DFT results

## Y2ZnGe3 (Pnma)
DFT (r2SCAN) results
mean Bader basin volume (Y): 16.2 Å³
mean Bader basin volume (Zn): 16.1 Å³
mean Bader basin volume (Ge): 25.7 Å³